- BaIrO2 (Cmcm), (010) biaxial strain, ε = -1%: HSE12s theoretical band gap 0.0 eV
- WCo2 (Cmcm): MS-B86bl V/N 12 Å^3/atom
- cubic ZrO2(111) on a Sr3SiO5(101) substrate: r2SCAN+rVV10 interfacial work of separation 1.67 J m-2, shortest interfacial contact distance 1.95 Å, interfacial dipole 1.76 eV
- SnF2 (Cc): r2SCAN+rVV10 energy above the convex hull 38 meV atom⁻¹, energy of cohesion 4.15 eV atom⁻¹, density 5.08 g cm⁻³, ΔE_f with SOC -2.396 eV atom⁻¹; vs experiment: SnF2 (C2/c): cohesive energy 3.81 eV per atom (heats of formation), formation enthalpy -648.5 kJ/mol, or -2.24 eV/atom (298.15 K); SnF2 (monoclinic, C2/c): density 4.8749 g/cm³ (single crystal, 293 K, buoyancy)